Computed values

Calculations on LaBi7Ti16O44 (P1) with r2SCANh yield a magnetic moment of 0.00 μB/formula unit.